DFT results

compound & space group & theory & ratio of absorption cross-section to particle volume for a small sphere suspended in water at wavelengths of 400 to 700 nm [μm²/μm³] & ratio of absorption cross-section to particle volume for a small sphere suspended in water at wavelengths of 700 to 1350 nm [μm²/μm³] \\
\hline
BiAg₂Mg & P4/mmm, No. 123 & r²SCAN & 9.8 & 3.5 \\
ZrNi4Au & F-43m & r²SCAN & 16 & 3.3 \\
InZnBa & P6₃/mmc, No. 194 & r²SCAN & 24 & 6.6 \\
InRhHf₄ & P4/mmm, No. 123 & r²SCAN & 12 & 4.9 \\
Sc₆O₅N & C2/m, No. 12 & r²SCAN & 88 & 1.9 \\
FeMnTi₂ & P4/mmm, No. 123 & r²SCAN & 12 & 6.7 \\
Ga₆Ir₄Sr & P-6m2, No. 187 & r²SCAN & 17 & 4.0 \\
Rh₂YSi & P6₃/mmc, No. 194 & r²SCAN & 17 & 3.5 \\
NiAg₂O₃ & P-3m1, No. 164 & r²SCAN+U & 43 & 8.0 \\
Zn₃AuCo₂ & Cmmm, No. 65 & r²SCAN & 15 & 6.9 \\
Y2GeSi & Pmc21 & r²SCAN & 12 & 7.2 \\
Sc2NS & P63/mmc & r²SCAN & 18 & 13 \\
Ir2Al5 & P63/mmc & r²SCAN & 12 & 5.3 \\
GaNi₆Ge & Fm-3m, No. 225 & r²SCAN & 17 & 2.6 \\
PtMg₂Ca & Pnma, No. 62 & r²SCAN & 30 & 4.5 \\
RuSc₃Si₃ & C2/m, No. 12 & r²SCAN & 13 & 7.1 \\
SnCu₈S₈ & P-4m2, No. 115 & r²SCAN & 13 & 27 \\
Mg7In2Al2 & C2/m & r²SCAN & 5.4 & 1.4 \\
Pd₄RhSr₂Sb₃ & P-4m2, No. 115 & r²SCAN & 29 & 7.4 \\
Pt₂CrNb & P4/mmm, No. 123 & r²SCAN & 8.5 & 4.4 \\
Ag₂PdLa & Cmcm, No. 63 & r²SCAN & 22 & 6.0 \\
Ir₂RhZr₄ & R-3m, No. 166 & r²SCAN & 15 & 6.2 \\
CrV₃Hf₂ & R-3m, No. 166 & r²SCAN & 12 & 3.8 \\
WVTa & Imma, No. 74 & r²SCAN & 8.2 & 2.8 \\